- wurtzite CdTe: r²SCAN refractive index n⊥ for polarisation normal to c 2.689, refractive index for light polarized along the c axis 2.711; vs lab value: CdTe (phase not stated): refractive index 2.6548 (at 10000 nm, 83.9 K); CdTe (zincblende, F-43m): refractive index 2.75 (at 1400 nm, 300 K)